DFT results

Task: estimate the r²SCAN+rVV10 result for AuGaTiS4 [P21/c].
Answer: unit cell volume 616.3 Å³ and number of formula units Z 4

Q: What does DFT (r2SCAN) give for CaAg2Si [Cmcm]?
A: The unit cell volume is 321.1 Å³, the number of atoms in the cell is 16 and the volume per atom is 20.07 Å³.

Task: estimate the PET-OMAD-S (machine-learned potential) result for RbNbP2O8 [C2/m].
Answer: unit cell volume 387.0 Å³, number of formula units Z 2 and volume per atom 16.13 Å³

Task: estimate the B3PW91 result for CdInSbS [R3m].
Answer: unit cell volume (hexagonal axes) 367.4 Å³, number of formula units Z 3 and volume per atom 30.61 Å³